{"formula": "Pnma GeSe(001) on I-42d AgAlTe2(101)", "xc": "r2SCAN+rVV10 with HSE06 band edges", "valence band discontinuity ΔEv (positive if higher in GeSe) [eV]": 0.52, "conduction band discontinuity ΔEc (positive if higher in GeSe) [eV]": -0.11}
{"formula": "R-3 Ba2BiSbO6(0001) on P-3m1 HfS2(0001)", "xc": "r2SCAN+rVV10 with HSE06 band edges", "valence band discontinuity ΔEv (positive if higher in Ba₂BiSbO₆) [eV]": 1.53, "conduction band discontinuity ΔEc (positive if higher in Ba₂BiSbO₆) [eV]": 2.39}
{"formula": "yttrium platinum antimonide (110) (F4̄3m) with a NaHoS₂(101̄4) (R3̄m) overlayer", "xc": "r2SCAN+rVV10 with HSE06 band edges", "remark": "4f levels left out", "valence band discontinuity ΔEv (positive if higher in NaHoS₂) [eV]": -2.67, "conduction band discontinuity ΔEc (positive if higher in NaHoS₂) [eV]": -0.20}
{"formula": "barium titanate (110) (P4mm) with a bismuth sulfide (100) (Pnma) overlayer", "xc": "r2SCAN+rVV10 with HSE06 band edges", "valence band discontinuity ΔEv (positive if higher in Bi₂S₃) [eV]": 0.99}
{"formula": "zinc sulfide (100) (F4̄3m) with a zirconia(100) (P4₂/nmc) overlayer", "xc": "r2SCAN+rVV10 with HSE06 band edges", "valence band discontinuity ΔEv (positive if higher in ZrO₂) [eV]": -2.24, "conduction band discontinuity ΔEc (positive if higher in ZrO₂) [eV]": 0.0468}
{"formula": "P-3m1 HfSe2(0001) on Pmn21 Ag3PS4(010)", "xc": "r2SCAN+rVV10 with HSE06 band edges", "valence band discontinuity ΔEv (positive if higher in HfSe₂) [eV]": 0.0187, "conduction band discontinuity ΔEc (positive if higher in HfSe₂) [eV]": -1.28}
{"formula": "bismuth oxyselenide (101) (I4/mmm) with a thulium oxyiodide (001) (P4/nmm) overlayer", "xc": "r2SCAN+rVV10 with HSE06 band edges", "remark": "4f levels left out", "valence band discontinuity ΔEv (positive if higher in TmOI) [eV]": -1.61, "conduction band discontinuity ΔEc (positive if higher in TmOI) [eV]": 1.46}
{"formula": "gallium arsenide (111)A (F4̄3m) with a mercuric fluoride (111) (Fm3̄m) overlayer, lattice match 3", "xc": "r2SCAN+rVV10 with HSE06 band edges", "valence band discontinuity ΔEv (positive if higher in HgF₂) [eV]": -1.97, "conduction band discontinuity ΔEc (positive if higher in HgF₂) [eV]": -0.786}
{"formula": "R-3m SnSb2Te4(0001) on P312 SrGeTeO6(11-22)", "xc": "r2SCAN+rVV10 with HSE06 band edges", "valence band discontinuity ΔEv (positive if higher in SnSb₂Te₄) [eV]": 2.94, "conduction band discontinuity ΔEc (positive if higher in SnSb₂Te₄) [eV]": -2.09}
{"formula": "R-3 ZnGeO3(0001) on R-3c Ga2O3(0001)", "xc": "r2SCAN+rVV10 with HSE06 band edges", "valence band discontinuity ΔEv (positive if higher in ZnGeO₃) [eV]": -0.37, "conduction band discontinuity ΔEc (positive if higher in ZnGeO₃) [eV]": -0.54}
{"formula": "iridium triarsenide (110) (Im3̄) with an YNiSb(110) (F4̄3m) overlayer", "xc": "r2SCAN+rVV10 with HSE06 band edges", "valence band discontinuity ΔEv (positive if higher in YNiSb) [eV]": -0.47, "conduction band discontinuity ΔEc (positive if higher in YNiSb) [eV]": -0.80}
{"formula": "Fd-3m Mg2GeO4(110) on Amm2 KNbO3(010)", "xc": "r2SCAN+rVV10 with HSE06 band edges", "valence band discontinuity ΔEv (positive if higher in Mg₂GeO₄) [eV]": -0.127, "conduction band discontinuity ΔEc (positive if higher in Mg₂GeO₄) [eV]": 1.83}
{"formula": "strontium hydride (100) (Pnma) with an YCuO₂(101̄0) (P6₃/mmc) overlayer", "xc": "r2SCAN+rVV10 with HSE06 band edges", "valence band discontinuity ΔEv (positive if higher in YCuO₂) [eV]": 0.0500, "conduction band discontinuity ΔEc (positive if higher in YCuO₂) [eV]": -0.232}
{"formula": "cadmium cyanamide (011̄2) (R3̄m) with a hafnium oxide (100) (P4₂/nmc) overlayer", "xc": "r2SCAN+rVV10 with HSE06 band edges", "valence band discontinuity ΔEv (positive if higher in HfO₂) [eV]": -1.46, "conduction band discontinuity ΔEc (positive if higher in HfO₂) [eV]": 1.25}
{"formula": "CaCd₂Sb₂(0001) (P3̄m1) with a lanthanum oxybromide (001) (P4/nmm) overlayer", "xc": "r2SCAN+rVV10 with HSE06 band edges", "valence band discontinuity ΔEv (positive if higher in LaOBr) [eV]": -4.09, "conduction band discontinuity ΔEc (positive if higher in LaOBr) [eV]": 0.36}
{"formula": "cadmium selenide (111)A (F4̄3m) with a ferric oxide (0001) (R3̄c) overlayer", "xc": "r2SCAN+rVV10 with HSE06 band edges", "valence band discontinuity ΔEv (positive if higher in Fe₂O₃) [eV]": -0.72, "conduction band discontinuity ΔEc (positive if higher in Fe₂O₃) [eV]": 1.33}